DFT results

Compound & Space group & Case & Method & Plasma energy of the free electrons [eV] \\
\hline
Au1 Zn2 & Pnma, #62 & wavelength: 633, thickness: 10 & r2SCAN, from the optical spectrum & 7.78 \\
Ba7 Bi3 O2 & I4/mmm, #139 & - & r2SCAN, from the optical spectrum & 1.81 \\
Fe1 Mo1 Ta4 & P-3m1, #164 & - & r2SCAN, from the optical spectrum & 3.58 \\
Al5 La1 Mg7 & Imm2, #44 & - & r2SCAN, from the optical spectrum & 4.82 \\